First-principles data

At the r2SCAN level, YZnF5 (C2/c, #15) shows an energy above the convex hull of 65 meV/atom, a cohesive energy of 5.04 eV per atom and a crystal density of 4.08 g/cm3.
According to r2SCAN, La3InO6 (Cmc2_1, #36) has an energy above the convex hull of 29 meV/atom, a cohesive energy of 6.33 eV per atom and a crystal density of 6.33 g/cm3.
At the r2SCAN+rVV10 level, C8H4CaO4 (P2_1/c, #14) shows an energy above the convex hull of 173 meV/atom, a cohesive energy of 5.76 eV per atom and a crystal density of 1.71 g/cm3.
At the r2SCAN level, RaTi(AsO4)2 (C2/m, #12) shows an energy above the convex hull of 0.0 meV/atom, a cohesive energy of 5.16 eV per atom, a crystal density of 4.98 g/cm3 and a ΔE_f with SOC of -2.271 eV per atom.
According to r2SCAN+rVV10, TlSr2AcS4 (P2/m, #10) has an energy above the convex hull of 73 meV/atom, a cohesive energy of 4.86 eV per atom, a crystal density of 5.33 g/cm3 and a ΔE_f with SOC of -2.040 eV per atom.
At the r2SCAN level, MgGaRhO4 (Imma, #74) shows an energy above the convex hull of 0.0 meV/atom, a cohesive energy of 5.01 eV per atom and a crystal density of 5.93 g/cm3.
At the r2SCAN+U level, Rb5Fe3O6 (I-42d, #122) shows an energy above the convex hull of 3 meV/atom and a crystal density of 4.13 g/cm3.
At the r2SCAN+rVV10 level, K4AgBr5 (I4) shows an energy above the convex hull of 30 meV/atom, a cohesive energy of 3.07 eV per atom and a crystal density of 3.40 g/cm3.
According to r2SCAN+rVV10, FrPbBiCl6 (P312, #149) has an energy above the convex hull of 71 meV/atom, a crystal density of 4.07 g/cm3 and a ΔE_f with SOC of -1.436 eV per atom.
According to r2SCAN+U+rVV10, NbMoBr6Cl4 (P1, #1) has an energy above the convex hull of 77 meV/atom and a crystal density of 3.94 g/cm3.
At the r2SCAN+U level, NaMn2CrCl8 (P2/m, #10) shows an energy above the convex hull of 57 meV/atom and a crystal density of 2.89 g/cm3.
At the r2SCAN+rVV10 level, Tl3VSe4 (I-43m) shows an energy above the convex hull of 0.0 meV/atom, a cohesive energy of 3.48 eV per atom, a crystal density of 7.05 g/cm3 and a ΔE_f with SOC of -0.581 eV per atom.
At the r2SCAN level, GaAl2P3 (Cc) shows an energy above the convex hull of 3 meV/atom, a cohesive energy of 4.03 eV per atom and a crystal density of 2.93 g/cm3.
According to r2SCAN+rVV10, C14H13ClN2PdS (P-1, #2) has an energy above the convex hull of 259 meV/atom, a cohesive energy of 4.91 eV per atom and a crystal density of 1.94 g/cm3.
According to r2SCAN, Cs2TlAlH6 (Fm-3m, #225) has an energy above the convex hull of 63 meV/atom, a cohesive energy of 2.31 eV per atom, a crystal density of 4.85 g/cm3 and a ΔE_f with SOC of -0.190 eV per atom.
According to r2SCAN, Rb2WO4 (C2/m, #12) has an energy above the convex hull of 0.0 meV/atom, a cohesive energy of 5.34 eV per atom, a crystal density of 4.86 g/cm3 and a ΔE_f with SOC of -2.357 eV per atom.
According to r2SCAN+U, Li4Cr3V3W2O16 (P1, #1) has an energy above the convex hull of 25 meV/atom and a crystal density of 5.59 g/cm3.
At the r2SCAN+U level, CoMnV4O12 (P1, #1) shows an energy above the convex hull of 0.0 meV/atom and a crystal density of 3.43 g/cm3.
According to r2SCAN, SrB4O7 (Pmn2_1, #31) has an energy above the convex hull of 0.0 meV/atom, a cohesive energy of 6.69 eV per atom and a crystal density of 4.01 g/cm3. In the lab, it shows a density of 4 g/cm³.
At the r2SCAN level, H-type La2Si2O7 shows an energy above the convex hull of 0.0 meV/atom, a cohesive energy of 6.86 eV per atom and a crystal density of 5.09 g/cm3. When La2Si2O7 (monoclinic, P21/c) is measured, the density is 4.85 g/cm³.
According to r2SCAN+rVV10, K2MgHf2Se6 (C2/m) has an energy above the convex hull of 0.0 meV/atom, a cohesive energy of 4.60 eV per atom, a crystal density of 5.16 g/cm3 and a ΔE_f with SOC of -1.573 eV per atom.
According to r2SCAN+rVV10, K4IBr2Cl (Imma) has an energy above the convex hull of 20 meV/atom, a cohesive energy of 3.14 eV per atom, a crystal density of 2.77 g/cm3 and a ΔE_f with SOC of -1.960 eV per atom.
At the r2SCAN+rVV10 level, C12H11AgF3N3O3S2 (P-1, #2) shows an energy above the convex hull of 291 meV/atom, a cohesive energy of 4.75 eV per atom and a crystal density of 2.10 g/cm3.
According to r2SCAN+U+rVV10, CsTl2TiI6 (P1, #1) has an energy above the convex hull of 85 meV/atom, a crystal density of 5.12 g/cm3 and a ΔE_f with SOC of -0.915 eV per atom.